First-principles data

crystal  space group  case  functional  remark  result
scandium thiophosphate (ScPS4)  P-1  hole carriers  r2SCAN + SOC  -  Seebeck coefficient (1e+18 cm⁻³ doping, 300 K) 601 uV/K; Seebeck coefficient (1e+19 cm⁻³ doping, 300 K) 403 uV/K; Seebeck coefficient (1e+20 cm⁻³ doping, 300 K) 213 uV/K; Seebeck coefficient (1e+21 cm⁻³ doping, 300 K) 78 uV/K
SnLa2O2S3  Pnma  hole carriers  r2SCAN + SOC  -  Seebeck coefficient (1e+18 cm⁻³ doping, 300 K) 492 uV/K; Seebeck coefficient (1e+19 cm⁻³ doping, 300 K) 299 uV/K; Seebeck coefficient (1e+20 cm⁻³ doping, 300 K) 146 uV/K; Seebeck coefficient (1e+21 cm⁻³ doping, 300 K) 79 uV/K
Cs3As2Cl9  P-3m1  electrons  HSE06 + SOC  -  Seebeck coefficient (1e+18 cm⁻³ doping, 300 K) -593 uV/K; Seebeck coefficient (1e+19 cm⁻³ doping, 300 K) -396 uV/K; Seebeck coefficient (1e+20 cm⁻³ doping, 300 K) -204 uV/K; Seebeck coefficient (1e+21 cm⁻³ doping, 300 K) -52 uV/K
SnN2H4F2  C2/m  conduction electrons  r2SCAN + SOC  -  Seebeck coefficient (1e+18 cm⁻³ doping, 300 K) -385 uV/K; Seebeck coefficient (1e+19 cm⁻³ doping, 300 K) -196 uV/K; Seebeck coefficient (1e+20 cm⁻³ doping, 300 K) -60 uV/K
Bi2Ca2O2S3  C2/m  hole carriers  r2SCAN + SOC  -  Seebeck coefficient (1e+18 cm⁻³ doping, 300 K) 493 uV/K; Seebeck coefficient (1e+19 cm⁻³ doping, 300 K) 297 uV/K; Seebeck coefficient (1e+20 cm⁻³ doping, 300 K) 123 uV/K; Seebeck coefficient (1e+21 cm⁻³ doping, 300 K) 45 uV/K
Ba2Te3  P-1  electrons  r2SCAN + SOC  The undoped crystal's own electrons and holes change the coefficient by 10 μV/K or more up to 10¹⁸ per cm³ at 900 K, and the second set's often at heavier doping and lower temperature too. Those values hang on the gap, and on giving electrons and holes the same relaxation time. r2SCAN usually makes a gap too narrow. HSE06 gives these bands a gap of 1.41 eV  Seebeck coefficient (1e+18 cm⁻³ doping, 300 K) -508 uV/K; Seebeck coefficient (1e+19 cm⁻³ doping, 300 K) -311 uV/K; Seebeck coefficient (1e+20 cm⁻³ doping, 300 K) -132 uV/K; Seebeck coefficient (1e+21 cm⁻³ doping, 300 K) -40 uV/K
In2AlAsSe3  Cm  electrons  r2SCAN + SOC  -  Seebeck coefficient (1e+18 cm⁻³ doping, 300 K) -256 uV/K; Seebeck coefficient (1e+19 cm⁻³ doping, 300 K) -96 uV/K; Seebeck coefficient (1e+20 cm⁻³ doping, 300 K) -30 uV/K
RhCaF5  C2/c  conduction electrons  r2SCAN + SOC  The undoped crystal's own electrons and holes change the coefficient by 10 μV/K or more up to 10¹⁸ per cm³ at 900 K, and the second set's often at heavier doping and lower temperature too. Those values hang on the gap, and on giving electrons and holes the same relaxation time. r2SCAN usually makes a gap too narrow. HSE06 gives these bands a gap of 3.11 eV  Seebeck coefficient (1e+18 cm⁻³ doping, 300 K) -718 uV/K; Seebeck coefficient (1e+19 cm⁻³ doping, 300 K) -520 uV/K; Seebeck coefficient (1e+20 cm⁻³ doping, 300 K) -323 uV/K; Seebeck coefficient (1e+21 cm⁻³ doping, 300 K) -131 uV/K
Rb4OBr2  I4/mmm  hole carriers  r2SCAN + SOC  The undoped crystal's own electrons and holes change the coefficient by 10 μV/K or more up to 10¹⁹ per cm³ at 900 K, and the second set's often at heavier doping and lower temperature too. Those values hang on the gap, and on giving electrons and holes the same relaxation time. r2SCAN usually makes a gap too narrow. HSE06 gives these bands a gap of 1.70 eV  Seebeck coefficient (1e+18 cm⁻³ doping, 300 K) 698 uV/K; Seebeck coefficient (1e+19 cm⁻³ doping, 300 K) 500 uV/K; Seebeck coefficient (1e+20 cm⁻³ doping, 300 K) 302 uV/K; Seebeck coefficient (1e+21 cm⁻³ doping, 300 K) 116 uV/K
aluminum orthovanadate (AlVO4)  P-1  conduction electrons  r2SCAN + SOC  The electrons are so heavy that they may hop rather than move in bands, which the calculation assumes  Seebeck coefficient (1e+18 cm⁻³ doping, 300 K) -811 uV/K; Seebeck coefficient (1e+19 cm⁻³ doping, 300 K) -612 uV/K; Seebeck coefficient (1e+20 cm⁻³ doping, 300 K) -414 uV/K; Seebeck coefficient (1e+21 cm⁻³ doping, 300 K) -217 uV/K
LaI3  Cmcm  holes  HSE06 + SOC  -  Seebeck coefficient (1e+18 cm⁻³ doping, 300 K) 447 uV/K; Seebeck coefficient (1e+19 cm⁻³ doping, 300 K) 256 uV/K; Seebeck coefficient (1e+20 cm⁻³ doping, 300 K) 98 uV/K; Seebeck coefficient (1e+21 cm⁻³ doping, 300 K) 30 uV/K
smirnite (Bi2O5Te)  -  conduction electrons  r2SCAN + SOC  -  Seebeck coefficient (1e+18 cm⁻³ doping, 300 K) -494 uV/K; Seebeck coefficient (1e+19 cm⁻³ doping, 300 K) -298 uV/K; Seebeck coefficient (1e+20 cm⁻³ doping, 300 K) -122 uV/K; Seebeck coefficient (1e+21 cm⁻³ doping, 300 K) -7 uV/K
chromium difluoride dioxide (CrO2F2)  P21/c  hole carriers  HSE06 + SOC  The holes are so heavy that they may hop rather than move in bands, which the calculation assumes  Seebeck coefficient (1e+18 cm⁻³ doping, 300 K) 822 uV/K; Seebeck coefficient (1e+19 cm⁻³ doping, 300 K) 623 uV/K; Seebeck coefficient (1e+20 cm⁻³ doping, 300 K) 425 uV/K; Seebeck coefficient (1e+21 cm⁻³ doping, 300 K) 225 uV/K
AgBaSeF  P4/nmm  hole carriers  r2SCAN + SOC  -  Seebeck coefficient (1e+18 cm⁻³ doping, 300 K) 530 uV/K; Seebeck coefficient (1e+19 cm⁻³ doping, 300 K) 333 uV/K; Seebeck coefficient (1e+20 cm⁻³ doping, 300 K) 149 uV/K; Seebeck coefficient (1e+21 cm⁻³ doping, 300 K) 55 uV/K
sodium orthotitanate (Na4TiO4)  P-1  conduction electrons  HSE06 + SOC  -  Seebeck coefficient (1e+18 cm⁻³ doping, 300 K) -428 uV/K; Seebeck coefficient (1e+19 cm⁻³ doping, 300 K) -235 uV/K; Seebeck coefficient (1e+20 cm⁻³ doping, 300 K) -81 uV/K
Pb3La5P  P63/mcm  conduction electrons  HSE06 + SOC  -  Seebeck coefficient (1e+18 cm⁻³ doping, 300 K) -68 uV/K; Seebeck coefficient (1e+19 cm⁻³ doping, 300 K) -89 uV/K; Seebeck coefficient (1e+20 cm⁻³ doping, 300 K) -145 uV/K; Seebeck coefficient (1e+21 cm⁻³ doping, 300 K) -33 uV/K
RbCaBr3  Pnma  holes  r2SCAN + SOC  -  Seebeck coefficient (1e+18 cm⁻³ doping, 300 K) 643 uV/K; Seebeck coefficient (1e+19 cm⁻³ doping, 300 K) 446 uV/K; Seebeck coefficient (1e+20 cm⁻³ doping, 300 K) 255 uV/K; Seebeck coefficient (1e+21 cm⁻³ doping, 300 K) 102 uV/K
AuGeP  C2  hole carriers  HSE06 + SOC  -  Seebeck coefficient (1e+18 cm⁻³ doping, 300 K) 442 uV/K; Seebeck coefficient (1e+19 cm⁻³ doping, 300 K) 254 uV/K; Seebeck coefficient (1e+20 cm⁻³ doping, 300 K) 120 uV/K; Seebeck coefficient (1e+21 cm⁻³ doping, 300 K) 44 uV/K
bismuth diselenide (BiSe2)  C2/m  conduction electrons  HSE06 + SOC  -  Seebeck coefficient (1e+18 cm⁻³ doping, 300 K) -346 uV/K; Seebeck coefficient (1e+19 cm⁻³ doping, 300 K) -183 uV/K; Seebeck coefficient (1e+20 cm⁻³ doping, 300 K) -107 uV/K; Seebeck coefficient (1e+21 cm⁻³ doping, 300 K) -32 uV/K
double perovskite SmBa2SbO6  -  hole carriers  HSE06 hybrid DFT  -  Seebeck coefficient (1e+18 cm⁻³ doping, 300 K) 750 uV/K; Seebeck coefficient (1e+19 cm⁻³ doping, 300 K) 552 uV/K; Seebeck coefficient (1e+20 cm⁻³ doping, 300 K) 355 uV/K; Seebeck coefficient (1e+21 cm⁻³ doping, 300 K) 167 uV/K
wurtz-stannite MgCu2SiS4  -  hole carriers  r2SCAN + SOC  -  Seebeck coefficient (1e+18 cm⁻³ doping, 300 K) 560 uV/K; Seebeck coefficient (1e+19 cm⁻³ doping, 300 K) 364 uV/K; Seebeck coefficient (1e+20 cm⁻³ doping, 300 K) 185 uV/K; Seebeck coefficient (1e+21 cm⁻³ doping, 300 K) 74 uV/K
Ag3PSe4  I-42m  conduction electrons  r2SCAN + SOC  The undoped crystal's own electrons and holes change the coefficient by 10 μV/K or more up to 10¹⁸ per cm³ at 900 K, and the second set's often at heavier doping and lower temperature too. Those values hang on the gap, and on giving electrons and holes the same relaxation time. r2SCAN usually makes a gap too narrow. HSE06 gives these bands a gap of 1.29 eV  Seebeck coefficient (1e+18 cm⁻³ doping, 300 K) -226 uV/K; Seebeck coefficient (1e+19 cm⁻³ doping, 300 K) -81 uV/K; Seebeck coefficient (1e+20 cm⁻³ doping, 300 K) -26 uV/K
CuAlTeS  I212121  electrons  HSE06 + SOC  -  Seebeck coefficient (1e+18 cm⁻³ doping, 300 K) -318 uV/K; Seebeck coefficient (1e+19 cm⁻³ doping, 300 K) -140 uV/K; Seebeck coefficient (1e+20 cm⁻³ doping, 300 K) -39 uV/K
SrH4P2O6  P-1  conduction electrons  HSE06 + SOC  -  Seebeck coefficient (1e+18 cm⁻³ doping, 300 K) -684 uV/K; Seebeck coefficient (1e+19 cm⁻³ doping, 300 K) -486 uV/K; Seebeck coefficient (1e+20 cm⁻³ doping, 300 K) -292 uV/K; Seebeck coefficient (1e+21 cm⁻³ doping, 300 K) -121 uV/K
tetragonal tungsten silicide  -  conduction electrons  r2SCAN + SOC  The undoped crystal's own electrons and holes change the coefficient by 10 μV/K or more up to 10²¹ per cm³ at 300 K, up to 10²¹ at 600 K and up to 10²¹ at 900 K, and the second set's often at heavier doping and lower temperature too. Those values hang on the overlap, and on giving electrons and holes the same relaxation time. HSE06 gives these bands no gap  Seebeck coefficient (1e+18 cm⁻³ doping, 300 K) -1 uV/K; Seebeck coefficient (1e+19 cm⁻³ doping, 300 K) -1 uV/K; Seebeck coefficient (1e+20 cm⁻³ doping, 300 K) -1 uV/K; Seebeck coefficient (1e+21 cm⁻³ doping, 300 K) -1 uV/K
KCdCl3  Pnma  holes  HSE06 + SOC  -  Seebeck coefficient (1e+18 cm⁻³ doping, 300 K) 728 uV/K; Seebeck coefficient (1e+19 cm⁻³ doping, 300 K) 530 uV/K; Seebeck coefficient (1e+20 cm⁻³ doping, 300 K) 334 uV/K; Seebeck coefficient (1e+21 cm⁻³ doping, 300 K) 147 uV/K
BiMgBaF  P4/nmm  conduction electrons  HSE06 + SOC  -  Seebeck coefficient (1e+18 cm⁻³ doping, 300 K) -378 uV/K; Seebeck coefficient (1e+19 cm⁻³ doping, 300 K) -189 uV/K; Seebeck coefficient (1e+20 cm⁻³ doping, 300 K) -60 uV/K; Seebeck coefficient (1e+21 cm⁻³ doping, 300 K) -35 uV/K
AuY3O6  P-1  conduction electrons  r2SCAN + SOC  -  Seebeck coefficient (1e+18 cm⁻³ doping, 300 K) -634 uV/K; Seebeck coefficient (1e+19 cm⁻³ doping, 300 K) -437 uV/K; Seebeck coefficient (1e+20 cm⁻³ doping, 300 K) -244 uV/K; Seebeck coefficient (1e+21 cm⁻³ doping, 300 K) -79 uV/K
BaPdO3  P63mc  electrons  r2SCAN + SOC  -  Seebeck coefficient (1e+18 cm⁻³ doping, 300 K) -739 uV/K; Seebeck coefficient (1e+19 cm⁻³ doping, 300 K) -541 uV/K; Seebeck coefficient (1e+20 cm⁻³ doping, 300 K) -344 uV/K; Seebeck coefficient (1e+21 cm⁻³ doping, 300 K) -154 uV/K
CuBi2AgO2Se2  P-4m2  conduction electrons  r2SCAN + SOC  The undoped crystal's own electrons and holes change the coefficient by 10 μV/K or more up to 10¹⁸ per cm³ at 600 K and up to 10¹⁹ at 900 K, and the second set's often at heavier doping and lower temperature too. Those values hang on the gap, and on giving electrons and holes the same relaxation time. r2SCAN usually makes a gap too narrow. HSE06 gives these bands a gap of 0.83 eV  Seebeck coefficient (1e+18 cm⁻³ doping, 300 K) -303 uV/K; Seebeck coefficient (1e+19 cm⁻³ doping, 300 K) -138 uV/K; Seebeck coefficient (1e+20 cm⁻³ doping, 300 K) -61 uV/K
Sc2GeO5  C2/c  holes  HSE06 + SOC  -  Seebeck coefficient (1e+18 cm⁻³ doping, 300 K) 665 uV/K; Seebeck coefficient (1e+19 cm⁻³ doping, 300 K) 466 uV/K; Seebeck coefficient (1e+20 cm⁻³ doping, 300 K) 267 uV/K
AsPO5  P212121  electrons  HSE06 + SOC  -  Seebeck coefficient (1e+18 cm⁻³ doping, 300 K) -404 uV/K; Seebeck coefficient (1e+19 cm⁻³ doping, 300 K) -214 uV/K; Seebeck coefficient (1e+20 cm⁻³ doping, 300 K) -68 uV/K